Calculated properties

Q: What does PET-OMat-S (machine-learned potential) give for BaIr2Cu (space group R3m)?
A: The volume is 23 Å³/atom.

Q: What does DFT-r2SCAN give for the (011) surface of LiSm2OsO6 (space group P21/c) (ending in half a plane of Li over O)?
A: The surface energy is 1.2 J/m2.

Task: estimate the DFT-r2SCAN result for monoclinic CuPd$_{8}$Pt$_{2}$ (space group C2/m).
Answer: field gradient Vzz (Cu) 0.43 ×10²¹ V/m², field gradient's asymmetry (Cu) 0.56, quadrupole coupling size (Cu) 2.27 MHz and highest NQR line (Cu) 1.19 MHz

Task: estimate the DFT-HSE06 result for NaTbGeO4 (space group Pnma) (remark: 4f levels left out).
Answer: calculated least direct gap 5.61 eV

Task: estimate the r2SCAN+U result for monoclinic FFeO$_{3}$Se (space group P2$_{1}$/c).
Answer: rms displacement at 298 K (O, a) 0.107 Å, rms displacement at 298 K (O, b) 0.113 Å, rms displacement at 298 K (O, c) 0.095 Å, rms displacement at 298 K (F, a) 0.092 Å, rms displacement at 298 K (F, b) 0.101 Å and rms displacement at 298 K (F, c) 0.112 Å

Task: estimate the DFT-r2SCAN result for tetragonal F$_{4}$Na$_{2}$Sr (space group I4$_{1}$/amd).
Answer: hole mass (in the ab plane) 2.1 m_e and hole mass (along c) 29 m_e

Task: estimate the r2SCAN+SOC result for orthorhombic F$_{6}$PbRa$_{2}$ (space group Immm).
Answer: r2SCAN gap with the coupling 4.87 eV

Task: estimate the DFT-r2SCAN result for cubic AuMnSb (space group F$\bar{4}$3m).
Answer: net moment 0.0 μB/atom

Q: What does r2SCAN with HSE06 band edges give for Ge on As's site in Ta4Co5As5 (space group I-4) (site 8g at 0.09 0.21 0.75)?
A: The transition level above valence band (+1/0) is 0.73 eV, the transition level below conduction band (+1/0) is 1.16 eV, the transition level above valence band (0/-1) is 0.87 eV and the transition level below conduction band (0/-1) is 1.02 eV.

Task: estimate the r2SCAN+rVV10 result for monoclinic As$_{4}$Ca$_{3}$In$_{2}$ (space group C2/c).
Answer: energy above hull 55 meV/atom, cohesive energy 3.67 eV/atom and density 4.52 g/cm³
In experiments on As4Ca3In2 (orthorhombic), the density is 4.69 g/cm³ (calculated from X-ray cell).

Q: What does DD-r2SCANH give for trigonal Ca$_{2}$I$_{6}$Pb (space group P$\bar{3}$1m)?
A: The calculated band gap is 4.9 eV.

Task: estimate the DFT-r2SCAN result for tetragonal Al$_{3}$CoIr$_{2}$ (space group P4/mmm).
Answer: states at the Fermi level per eV per atom of its element (Co 3d) 0.29, states at the Fermi level per eV per atom of its element (Ir 5d) 0.14 and states at the Fermi level per eV per atom of its element (Al 3p) 0.084